Simulation summary

DFT-r2SCAN predicts that the (001) surface of V5Ge3 (space group I4/mcm) has a surface formation energy of 1.80 J/m^2.

r2SCAN+U gives the (11-1) surface of double perovskite Sr2FeSbO6 (space group P21/c, no. 14) a surface formation energy of 1.39 J/m^2.

DFT-r2SCAN gives the (10-11) surface of Ni5AlGe3 (space group P63/mcm) (no spin) a surface formation energy of 1.08 J/m^2.

TM gives the (100) surface of monoclinic Al2S3 (space group C2/m, no. 12) (22.3 Å slab) (remark: doubtful: it includes the strain energy of another functional's geometry) a surface formation energy of 0.35 J/m^2.

DFT-r2SCAN predicts that the (311) surface of AlCr2Te4 (space group Fd-3m) has a surface formation energy of 0.49 J/m^2.

r2SCAN+rVV10 predicts that the (100) surface of monoclinic CsOH·3H2O (space group P21/c, no. 14) (terminated by half a layer of H over half a layer of O, half a layer of H and 2 H) has a surface formation energy of 0.37 J/m^2.

DFT-HSE06 gives the (010) surface of monoclinic Fe2AgS3 (space group P21/c, no. 14) (9.2 Å slab) (remark: doubtful: it includes the strain energy of another functional's geometry) a surface formation energy of 0.04 J/m^2.

DFT-r2SCAN gives the (10-11) surface of trigonal Li4MgAu (space group P3m1, no. 156) a surface formation energy of 0.57 J/m^2.

DFT-r2SCAN gives the (310) surface of orthorhombic Na2CuAs (space group Cmcm, no. 63) (terminated by As over Na) a surface formation energy of 0.63 J/m^2.

r2SCAN+rVV10 gives the (20-1) surface of monoclinic Bi2AsS2 (space group C2/m, no. 12) a surface formation energy of 0.33 J/m^2.

DFT-r2SCAN predicts that the (100) surface of Ni2GeO4 (space group Fd-3m) (remark: may be polar) has a surface formation energy of 1.51 J/m^2.

DFT-PBEsol gives the (001) surface of tetragonal NbCoSi (space group P4/nmm, no. 129) (12.3 Å slab) a surface formation energy of 2.61 J/m^2.

DFT-r2SCAN predicts that the (010) surface of monoclinic CdZn2Te3 (space group Cc, no. 9) has a surface formation energy of 0.29 J/m^2.

DFT-r2SCAN gives the (110) surface of κ-AlF3 (terminated by 2 F (out of 3 F) over F (out of 3 F) and Al2F2) a surface formation energy of 1.10 J/m^2.

DFT-r2SCAN predicts that the (111) surface of cubic Ho2Pd6Be (space group Fm-3m, no. 225) has a surface formation energy of 1.47 J/m^2.

r2SCAN+rVV10 predicts that the (001) surface of orthorhombic TlSn2Br5 (space group Pna21, no. 33) (alt. termination) has a surface formation energy of 0.24 J/m^2.

DFT (LDA) gives the (110) surface of ZrV2Ru3 (space group P4/mmm) (6.3 Å film) (remark: doubtful: it includes the strain energy of another functional's geometry) a surface formation energy of 2.96 J/m^2.

DFT-r2SCAN gives the (111) surface of thortveitite-type Y2Si2O7 a surface formation energy of 1.34 J/m^2.

r2SCAN+rVV10 gives the (100) surface of cubic ZnIn5O8 (space group F-43m, no. 216) a surface formation energy of 0.95 J/m^2.

HISS+SOC predicts that the (110) surface of cubic TiIrCuAl (space group F-43m, no. 216) (8.5 Å slab) (remark: doubtful: it includes the strain energy of another functional's geometry) has a surface formation energy of 1.96 J/m^2.

SG4 predicts that the (11-20) surface of trigonal CaMg5As4 (space group P-3m1, no. 164) (6.4 Å slab) (remark: doubtful: it includes the strain energy of another functional's geometry) has a surface formation energy of 0.91 J/m^2.

DFT-r2SCAN predicts that the (20-21) surface of LaZn5 (space group P6/mmm) has a surface formation energy of 1.14 J/m^2.

r2SCAN+rVV10 gives the (10-1) surface of monoclinic Fr3KPt2BiSb3 (space group P21/m, no. 11) a surface formation energy of 0.27 J/m^2.

DFT-r2SCAN gives the (0001) surface of rhombohedral Ba3Pt8Tl (space group R3m, no. 160) a surface formation energy of 0.98 J/m^2.

r2SCAN+rVV10 predicts that the (100) surface of tetragonal NaSr2NdTi4O12 (space group P-42m, no. 111) has a surface formation energy of 1.45 J/m^2.

DFT-r2SCAN predicts that the (210) surface of Fe3Rh (space group Fm-3m) has a surface formation energy of 2.55 J/m^2.

r2SCAN+rVV10 gives the (100) surface of tetragonal Hf3SiO8 (space group I-42m, no. 121) a surface formation energy of 1.80 J/m^2.

DFT-r2SCAN gives the (110) surface of orthorhombic HoNiCu4 (space group Cmmm, no. 65) (spin-unpolarized) a surface formation energy of 1.61 J/m^2.

DFT-r2SCAN predicts that the (010) surface of Cu2V2O7 (space group P-1) (ending in O over O and Cu2O) has a surface formation energy of 0.56 J/m^2.

r2SCAN+D4 gives the (10-11) surface of omega-Zr (space group P6/mmm, no. 191) a surface formation energy of 1.89 J/m^2. In experiments on Zr (α (hcp), P63/mmc), the mean surface energy is 1.9 J/m².

DFT-r2SCAN predicts that the (10-2) surface of monoclinic NaAlSi6O(CN2)4N6 (space group P21, no. 4) has a surface formation energy of 1.18 J/m^2.

DFT-HSE06 gives the (10-11) surface of trigonal La2Pd6Sn (space group P-3m1, no. 164) (7.7 Å slab) (remark: doubtful: it includes the strain energy of another functional's geometry) a surface formation energy of 1.04 J/m^2.